Calculated properties

Formula & Space group & Functional & Result \\
\hline
GdAu2In & Fm-3m & r²SCAN & ε$_2$^inter(3 eV) 7.2; ε$_2$^inter(5 eV) 6.5 \\
BaPdSb$_3$ & Cmcm, orthorhombic & r2SCAN+rVV10 & ε$_2$^inter(0.5 eV) 70; ε$_2$^inter(0.75 eV) 46; ε$_2$^inter(1 eV) 25; ε$_2$^inter(1.25 eV) 18; ε$_2$^inter(1.5 eV) 15; ε$_2$^inter(2 eV) 14 \\
YCu$_2$Si$_2$ & I4/mmm, tetragonal & r²SCAN & ε$_2$^inter(0.5 eV) 19; ε$_2$^inter(0.75 eV) 20; ε$_2$^inter(1 eV) 17; ε$_2$^inter(1.25 eV) 18; ε$_2$^inter(1.5 eV) 20; ε$_2$^inter(2 eV) 18 \\
Ca$_2$RhPt$_3$Sb$_4$ & P$\bar{4}$m2, tetragonal & r²SCAN & ε$_2$^inter(0.5 eV) 61; ε$_2$^inter(0.75 eV) 38; ε$_2$^inter(1 eV) 31; ε$_2$^inter(1.25 eV) 22; ε$_2$^inter(1.5 eV) 19; ε$_2$^inter(2 eV) 9.6 \\